Computed values

With r2SCAN meta-GGA, we obtain for zinc gallium tantalum nitride (Zn2GaTaN4) in Pmn21 a cell volume (Z = 2) of 195.5 Å³.

With r2SCAN meta-GGA, we obtain for SnGeSe2 in Imma a cell volume (32 atoms) of 790.6 Å³ and a volume per atom of 24.71 Å³.